Task: estimate the DFT (r2SCAN) result for monoclinic CSe5Zr4 (C2/m, #12).
Answer: imaginary part of the interband dielectric function at 0.5 eV 7.3, imaginary part of the interband dielectric function at 0.75 eV 1.4, imaginary part of the interband dielectric function at 1 eV 2.8, imaginary part of the interband dielectric function at 1.25 eV 9.7, imaginary part of the interband dielectric function at 1.5 eV 8.8 and imaginary part of the interband dielectric function at 2 eV 10

Task: estimate the DFT (r2SCAN) result for tetragonal AuCa4Pt3 (P4/mmm, #123).
Answer: imaginary part of the interband dielectric function at 3 eV 5.7 and imaginary part of the interband dielectric function at 5 eV 4.1

Task: estimate the DFT (r2SCAN) result for monoclinic Pd8SbTe2 (C2/m, #12).
Answer: imaginary part of the interband dielectric function at 3 eV 11 and imaginary part of the interband dielectric function at 5 eV 6.2

Task: estimate the DFT (r2SCAN) result for monoclinic COZr2 (C2/c, #15).
Answer: imaginary part of the interband dielectric function at 3 eV 3.7 and imaginary part of the interband dielectric function at 5 eV 6.4

Q: What does DFT (r2SCAN) give for tetragonal CaIn5Pd (P4/mmm, #123)?
A: The imaginary part of the interband dielectric function at 3 eV is 10 and the imaginary part of the interband dielectric function at 5 eV is 4.6.

Task: estimate the DFT (r2SCAN) result for monoclinic Au6Mg5Y (P2/m, #10).
Answer: imaginary part of the interband dielectric function at 0.5 eV 114, imaginary part of the interband dielectric function at 0.75 eV 73, imaginary part of the interband dielectric function at 1 eV 54, imaginary part of the interband dielectric function at 1.25 eV 29, imaginary part of the interband dielectric function at 1.5 eV 22 and imaginary part of the interband dielectric function at 2 eV 11

Q: What does r2SCAN+rVV10 give for Ag2AuSbSe4 (I-4)?
A: The imaginary part of the interband dielectric function at 3 eV is 9.1 and the imaginary part of the interband dielectric function at 5 eV is 5.4.

Task: estimate the DFT (r2SCAN) result for FeNi3 (C2/m).
Answer: imaginary part of the interband dielectric function at 0.5 eV 46, imaginary part of the interband dielectric function at 0.75 eV 25, imaginary part of the interband dielectric function at 1 eV 25, imaginary part of the interband dielectric function at 1.25 eV 29, imaginary part of the interband dielectric function at 1.5 eV 28 and imaginary part of the interband dielectric function at 2 eV 26

Q: What does r2SCAN+rVV10 give for ZnInSb2 (I-42d)?
A: The imaginary part of the interband dielectric function at 3 eV is 6.5 and the imaginary part of the interband dielectric function at 5 eV is 8.9.

Q: What does DFT (r2SCAN) give for monoclinic AgInSn (Cm, #8)?
A: The imaginary part of the interband dielectric function at 3 eV is 11 and the imaginary part of the interband dielectric function at 5 eV is 2.9.

Q: What does DFT (r2SCAN) give for Ca4YPt5 (P4/mmm)?
A: The imaginary part of the interband dielectric function at 0.5 eV is 22, the imaginary part of the interband dielectric function at 0.75 eV is 37, the imaginary part of the interband dielectric function at 1 eV is 52, the imaginary part of the interband dielectric function at 1.25 eV is 43, the imaginary part of the interband dielectric function at 1.5 eV is 35 and the imaginary part of the interband dielectric function at 2 eV is 12.

Q: What does DFT (r2SCAN) give for monoclinic BaPt2SbSn (P21/m, #11)?
A: The imaginary part of the interband dielectric function at 0.5 eV is 41, the imaginary part of the interband dielectric function at 0.75 eV is 38, the imaginary part of the interband dielectric function at 1 eV is 34, the imaginary part of the interband dielectric function at 1.25 eV is 29, the imaginary part of the interband dielectric function at 1.5 eV is 25 and the imaginary part of the interband dielectric function at 2 eV is 13.